| Compound | Space group | System | Functional | Result |
|---|---|---|---|---|
| Ta₂WO₈ (tantalum tungsten oxide) | No. 8 | constrained to the V₂WO₈ lattice | DFT-r2SCAN | lowest optical phonon at the zone centre (negative if imaginary) -100.8 cm⁻¹; mean electronic relative permittivity 4.427; long-wavelength refractive index (mean over directions) 2.104 |
| CaTiIrGa intermetallic | No. 216 | - | DFT-PBEsol | energy of formation -0.44 eV per atom |